Simulation summary

formula & space group & observed & method & remark & formation energy [eV/atom] \\
\hline
orthorhombic CsRbNiAs2 & Cmcm & - & r2SCAN meta-GGA & - & -0.54 \\
wurtzite ZnO & P63mc & formation enthalpy -83.17 kcal/mol, or -1.803 eV/atom (wurtzite) & r2SCAN meta-GGA & - & -1.64 \\
tetragonal CaMgF4 & I41/a & - & DFT (PBE) & - & -3.68 \\
NaLiCd2Sb2 & P3m1 & - & r2SCAN meta-GGA & - & -0.44 \\
hexagonal KSnSb & P63mc & - & PET-OMAD-S+D3(BJ) (machine-learned potential) & - & -0.35 \\
orthorhombic RbHgSeBr & C2221 & - & r²SCAN+rVV10 & - & -1.06 \\
cubic Sr3NPo & Pm-3m & - & r²SCAN+rVV10 & - & -1.05 \\
Be(N3)Cl & P21/m & - & r²SCAN+rVV10 & - & -0.45 \\
orthorhombic Sr2(BH4)3F & Cmcm & - & r2SCAN meta-GGA & - & -0.71 \\
triclinic Ge2P2S6 & P-1 & - & r²SCAN+rVV10 & - & -0.26 \\
CeCrFeB6 & Imm2 & - & r2SCAN meta-GGA & - & -0.53 \\
trigonal AgScP2S6 & P-31c & - & HSE06+D3 & - & -0.79 \\
rock-salt HfC & Fm-3m & formation enthalpy -230.1 kJ/mol (298 K) & DFT (PBEsol) & - & -1.03 \\
hexagonal Rb2BaAs2 & P63/mmc & - & HSE06 hybrid DFT & - & -0.67 \\
hexagonal PtAsS & P-6m2 & - & r2SCAN meta-GGA & - & 0.05 \\
MgCdTe2 & P-4m2 & - & r²SCAN+rVV10 & - & -0.77 \\
trigonal Rb2Na4O3 & P-3m1 & - & r²SCAN+U & - & -1.28 \\
Cd5S4Se & Imm2 & - & TPSS & doubtful: it includes the strain energy of another functional's geometry & -0.60 \\
cubic NaBaCrH6 & F-43m & - & r2SCAN meta-GGA & - & -0.39 \\
Hf2Ti3Os & P3112 & - & r2SCAN meta-GGA & - & -0.16 \\
monoclinic CaCrO(AsO4) & C2/c & - & r²SCAN+U & - & -2.33 \\
rhombohedral KZn4AsP2 & R3m & - & r2SCAN meta-GGA & - & -0.39 \\
orthorhombic ordered AlP0.5As0.5 & Pmc21 & - & DFT (PBE) & - & -0.55 \\
Li2Sn & I4/mmm & - & r2SCAN meta-GGA & - & -0.39 \\